## Cs2K2TiO4 [I-42m]
r²SCAN+rVV10 results
per-atom electron population of the occupied O(2p) states: 5.1
VBM-referenced center of mass of the occupied O 2p partial DOS: -0.85 eV

## RbBiCdTe3 [P21/m]
r²SCAN+rVV10 results
per-atom electron population of the occupied Rb(4p) states: 6.0
VBM-referenced center of mass of the occupied Rb 4p partial DOS: -10.98 eV
per-atom electron population of the occupied Bi(6s) states: 2.0
VBM-referenced center of mass of the occupied Bi 6s partial DOS: -10.24 eV
per-atom electron population of the occupied Bi(6p) states: 2.5
per-atom electron population of the occupied Cd(4d) states: 10

## tetragonal Ca-In-Ga compound CaIn2Ga [I4/mmm]
r2SCAN results
per-atom electron population of the occupied Ga(4p) states: 2.2
occupied Ga 4p band centre relative to E_F: -2.93 eV

## triclinic Mn3Sn(PO4)6 [P1]
r²SCAN+U results
per-atom electron population of the occupied P(3p) states: 1.0
VBM-referenced center of mass of the occupied P 3p partial DOS: -5.00 eV
per-atom electron population of the occupied O(2p) states: 5.0
VBM-referenced center of mass of the occupied O 2p partial DOS: -2.80 eV

## hexagonal BiZr4N2S [P-6m2]
r2SCAN results
per-atom electron population of the occupied Bi(6s) states: 1.6
occupied Bi 6s band centre relative to E_F: -11.66 eV
per-atom electron population of the occupied Bi(6p) states: 3.4
occupied Bi 6p band centre relative to E_F: -3.32 eV
per-atom electron population of the occupied Zr(4d) states: 2.8
occupied Zr 4d band centre relative to E_F: -3.14 eV

## melilite-type Y2Be2SiO7
r2SCAN results
per-atom electron population of the occupied Y(4d) states: 1.1
VBM-referenced center of mass of the occupied Y 4d partial DOS: -2.21 eV
per-atom electron population of the occupied Si(3p) states: 0.9
VBM-referenced center of mass of the occupied Si 3p partial DOS: -4.37 eV
per-atom electron population of the occupied O(2p) states: 5.0
VBM-referenced center of mass of the occupied O 2p partial DOS: -2.15 eV

## monoclinic YOsGeSi [P2_1/m]
r2SCAN results
per-atom electron population of the occupied Ge(4p) states: 2.9
occupied Ge 4p band centre relative to E_F: -3.38 eV
per-atom electron population of the occupied Si(3p) states: 2.7
occupied Si 3p band centre relative to E_F: -4.60 eV

## Ba3SrAg4 [Pmm2]
r2SCAN results
per-atom electron population of the occupied Ba(5p) states: 6.0
occupied Ba 5p band centre relative to E_F: -14.44 eV
per-atom electron population of the occupied Ag(4d) states: 9.9
occupied Ag 4d band centre relative to E_F: -4.98 eV